r²SCAN predicts that takedaite (Ca3(BO3)2) has a bulk elastic modulus of 97 GPa.